Computed values

1. AuTe6V2 (space group C2/m): r²SCAN+rVV10 abs(m_spin) on V (SOC) 1.88 μB
2. MgZrAu2 (space group P4/mmm): r2SCAN abs(m_spin) on Zr (SOC) 0.45 μB, net spin magnetisation including spin-orbit coupling 0.72 μB per formula unit
3. AgCmSe2 (space group P-421m): r²SCAN+rVV10 abs(m_s) on Cm (SOC) 6.56 μB
4. Fe4Sb12Yb (space group Im-3): r2SCAN abs(m_spin) on Fe (SOC) 1.42 μB
5. AgF6Sn (space group P-1): r2SCAN abs(m_spin) on Ag (SOC) 0.61 μB
6. MoTiVW (space group F-43m): r2SCAN abs(m_spin) on V (SOC) 1.29 μB
7. Na2FeU2(C2O4)6·4H2O (space group P-1): r²SCAN+U abs(m_spin) on Fe (SOC) 3.54 μB, abs(m_spin) on U (SOC) 1.65 μB, net spin magnetisation including spin-orbit coupling 7.81 μB per formula unit
8. Rb2NaPuO4 (space group P2/m): r2SCAN abs(m_spin) on Pu (SOC) 2.51 μB